Calculations on LuCuSn [P63mc, hexagonal] with r2SCAN+SOC yield a conventional cell volume of 122.1 Å³ and a number of formula units Z of 2.
Calculations on TiNi2Pt [P4/mmm, tetragonal] with r2SCAN meta-GGA yield a unit cell volume of 50.86 Å³ and a number of formula units Z of 1.